First-principles data

## Ru3W (No. 187)
r2SCAN+rVV10 results
hyperbolic window width ΔE: 0.00 eV
C*: 4
L* value: 85
a* (redness/greenness): 2
color coordinate b*: -4
minimum plasma frequency over polarization directions: 6.51 eV

## Cd2GeN4Si (No. 82)
HSE06 results
calculated direct gap Eg,dir: 2.878 eV